Computed values

| crystal | symmetry | case | expt. | method | remark | result |
|---|---|---|---|---|---|---|
| RbLa₂CuSe₄ | Cmcm | - | - | r²SCAN+rVV10 | - | per-atom electron population of the occupied Rb(4p) states 6.0; centre of gravity of the occupied Rb 4p states with respect to the top of the valence band -10.68 eV; per-atom electron population of the occupied La(5d) states 1.8; per-atom electron population of the occupied La(4f) states 0.2; centre of gravity of the occupied La 4f states with respect to the top of the valence band -1.47 eV; per-atom electron population of the occupied Cu(3d) states 9.8 |
| Mg2Y2Rh4Sn3Si | Cm | - | - | PET-OMat-S (machine-learned potential) | - | B_0 95 GPa |
| Sc₄CoPt₃ | I4/mmm | - | - | r2SCAN meta-GGA | - | J_s 0.11 T; spin polarization of the density of states at the Fermi level 5 % |
| Chevrel-phase Mo₃S₄ | - | - | a = 9.2, c = 10.88 Å (α), density 5.2 g/cm³ (X-ray density from lattice parameters) | r2SCAN meta-GGA | - | lattice parameter a 9.242 Å; cell parameter along the c axis 10.96 Å; calculated density 5.115 g cm⁻³; mean nearest-neighbour distance 2.421 Å; shortest S–X distance (X in the first shell) 2.416 Å; longest S–neighbour distance in the first coordination sphere 2.451 Å |
| C12H13N2O8V | P-1 | - | - | r²SCAN+rVV10 | - | per-atom electron population of the occupied C(2p) states 2.6; centre of gravity of the occupied C 2p states with respect to the top of the valence band -4.55 eV; per-atom electron population of the occupied O(2p) states 4.8; centre of gravity of the occupied O 2p states with respect to the top of the valence band -2.34 eV |
| α-silver gallate | R3̄m | O vacancy (V_O) | - | DD-RSH-CAM | further charges may be stable | emission linewidth at 300 K for hole capture by the +1 charge state 0.38 eV |
| GaAl₃O₆ | P1̄ | Mg-for-Ga substitution (Mg_Ga) | - | DD-RSH-CAM | further charges may be stable | ZPL of the conduction-band-to-defect transition (initial charge state 0) 5.25 eV; E_rel (e⁻ capture at q = 0) 1.65 eV; mean energy of the phonons coupled to electron capture by a center of charge 0 72 meV; lower bound on the electron–phonon coupling strength (Huang–Rhys S) for electron capture at defect charge 0 22.8; classical electron capture barrier ΔE_b (initial charge 0) 1.96 eV; emission maximum assuming radiative electron capture by a center of charge 0 3.60 eV |
| ScNi₉Al₂ | P4/mmm | - | - | r2SCAN meta-GGA | - | B_0 187 GPa |